Compound; Symmetry; Functional; Remark; Result
LiNi5; R32; MS0; another spin order may be lower; total magnetic moment per formula unit 3.29 μB
Cu3Ag3Sn3GeSi6P12; R3m; HSE06; -; magnetic moment per formula unit 0.00 μB
MgHfCl6; P-31c; r2SCAN+U+rVV10; -; total spin moment per formula unit 0.00 μB
Sc3ZrN; P-3m1; r2SCAN; the magnetic order is undecided; total magnetic moment 1.4 μB/formula unit